Compound	Symmetry	Functional	TCR at 300 K [% per K]	77 K resistivity [μΩ-cm]	Electrical resistivity ρ at 300 K of a 8 nm wire oriented along the most favourable of the three axes [μΩ-cm]	Electronic mean free path λ at T = 300 K weighted by contribution to the current [nm]	τ_Drude (300 K) [fs]	Electronic thermal conductivity LσT at 300 K (Wiedemann–Franz) [W m-1 K-1]
CuIr2Y2	Immm	DFT (r2SCAN)	0.35	6.9	45	5.3	9.1	21
moncheite (PtTe2)	-	DFT (r2SCAN)	0.35	6.4	63	8.4	12	22
Sc6SiSe5	C2/m	DFT (r2SCAN)	0.37	3.8	52	6.4	12	25
Ir3Cu	R-3m	DFT (r2SCAN)	0.36	1.0	11	9.7	12	110
InZr2C MAX phase	-	DFT (r2SCAN)	0.39	2.0	21	14	22	48
ordered BaMg2.5Zn2.5	Pmmm	DFT (r2SCAN)	0.35	5.1	23	6.1	8.8	27
InPd2Sm2	P4/mbm	DFT (r2SCAN)	0.34	8.4	49	5.0	8.7	19